With r2SCAN+rVV10, we obtain for Ba₂SrBi₂ [P-3m1] a volume of the conventional unit cell of 220.9 Å³ and a number of atoms in the cell of 5.
Calculations on LaAsTe [I4/mmm] with DFT-PBE yield a volume of the unit cell (Z = 4) of 342.0 Å³ and a volume per atom of 28.50 Å³.